DFT results

Ba₃Ag₄Sn₂ (C2/m); DFT-r2SCAN; spectral extent of optical hyperbolicity: 0.35 eV; avg. Im ε_inter for λ from 800 to 2500 nm: 28
InGeTe₃ (R3̄); r2SCAN+rVV10; B_0: 27 GPa
Na₄ZnU₃N₈ (R3̄m); DFT-r2SCAN; heat of formation: -0.96 eV/atom
Zr₃MnO (Pm3̄m), uniaxial strain ε = -3% along [110]; DFT-r2SCAN; volume per atom: 17.4 Å³ per atom
HgZn₄SeTe₄ (Cm), under biaxial strain of +1.5% in the (001) plane, other dimensions fixed; r2SCAN+SOC; calculated energy band gap: 0.66 eV
Na₃Ce₂MnSe₆ (C2/m); r2SCAN+rVV10; electronic DOS at the Fermi energy: 0.93 per eV per atom
BaNi₂Ir (R3m); DFT-r2SCAN; imaginary dielectric function ε_2 (interband only) at 3 eV: 11; imaginary dielectric function ε_2 (interband only) at 5 eV: 5.8
Zr5N6 (C2/m); DFT-r2SCAN; volume per atom: 12.9 Å³ per atom
NdPdAs (P63/mmc), holes; DFT-HSE06; S (600 K, doping 1e+18 cm⁻³): -14 μV K⁻¹; S (600 K, doping 1e+19 cm⁻³): -13 μV K⁻¹; S (600 K, doping 1e+20 cm⁻³): -9 μV K⁻¹; S (600 K, doping 1e+21 cm⁻³): 21 μV K⁻¹
Cu₂S (P4₃2₁2), Cr-on-Cu substitution, in the growth limit that most favours this defect; r2SCAN with HSE06 band edges; formation energy (charge +3, Fermi level at VBM): 1.88 eV; formation energy (charge +2, Fermi level at VBM): 1.37 eV; formation energy (charge +1, Fermi level at VBM): 1.03 eV; formation energy (charge 0, Fermi level at VBM): 1.99 eV; formation energy (charge -1, Fermi level at VBM): 4.27 eV
CdIn4P4S (R3m), at 300 K; r2SCAN+rVV10; 3rd-order/2nd-order force ratio in percent for thermal displacements with classical statistics: 18; four-phonon share of heat-carrying phonon scattering in per cent: 25; percent of lattice heat conduction due to interband phonon tunneling: 0.00
CaMnOSe (Pca2₁); DFT-r2SCAN; electron occupation of the 3d subshell per manganese atom: 5.3; occupied Mn 3d band centre relative to the VBM: -2.03 eV; electron occupation of the 2p subshell per oxygen atom: 5.3; occupied O 2p band centre relative to the VBM: -4.08 eV; electron occupation of the 4p subshell per selenium atom: 5.4; occupied Se 4p band centre relative to the VBM: -2.22 eV
Ba₂Pd₄AuIn₃ (P4̄m2); DFT-r2SCAN; Bader volume averaged over Ba sites: 26.5 Å3; Bader volume averaged over Pd sites: 24.3 Å3; Bader volume averaged over Au sites: 25.8 Å3; Bader volume averaged over In sites: 22.2 Å3
LiBS2 (I-42d); DFT-HSE06; calculated energy band gap: 3.36 eV
SiO₂ (P2₁/c), (001) surface plane, terminated by O over SiO, from the bulk band edges; DFT-HSE06; valence band maximum below the vacuum level: 8.52 eV; vs observed: SiO2 (amorphous): surface ionisation energy = 9.4 eV
Rb₅Hf₂F₁₃ (C2/m); DFT-HSE06; calculated energy band gap: 8.38 eV
K2Na2PoTe (P4/nmm), 2 + 2 superlattice; DFT-HSE06; median optical transition energy: 5.340 eV
Rb₂AgAsS₄ (P1̄); r2SCAN+SOC; hole-band spin splitting: 0.00 meV; k-linear spin-splitting coefficient of the valence band: 0.00 eV Å; conduction-band spin splitting: 0.00 meV; linear spin-splitting coefficient of the conduction band: 0.00 eV Å
Sr(101̄1) [P6₃/mmc] on a PtSn(101̄0) [P6₃/mmc] substrate; r2SCAN+rVV10; work of separation: 1.98 J/m²; minimum atom–atom distance between film and substrate: 2.96 angstrom; junction contact potential: -1.94 eV
W₂MoTe₂S₄ (P3m1); r2SCAN+rVV10; E_hull: 88 meV/atom; E_coh per atom: 5.08 eV/atom; ρ_calc: 7.46 g/cm³; formation energy E_f calculated with spin–orbit coupling (SOC): -0.605 eV/atom
Pt3Pd on amorphous Al2O3; r2SCAN with HSE06 band edges (remark: a learned potential made the glass; doubtful); hole injection barrier: 3.12 eV
TlIrS₂ (P6₃/mmc); WC; density of electronic states g(E) within roughly 0.2 eV on either side of the Fermi level: 0.252 states/eV per atom
Bi3InS6 (R3m), +1.5% biaxial strain in the (0001) plane; r2SCAN+D3(BJ); unit cell dimension a: 4.017 angstrom; unit-cell edge length c: 54.75 angstrom; ρ_calc: 6.083 g/cm³; ⟨d_NN⟩: 2.730 angstrom; min. Bi–1NN distance: 2.716 angstrom; longest Bi–X distance (X = first-shell neighbor): 2.979 angstrom
Co₃ZnGa₂ (P4/mmm); DFT-r2SCAN; closest Co–Ga contact distance: 2.45 angstrom; closest Co–Zn contact distance: 2.50 angstrom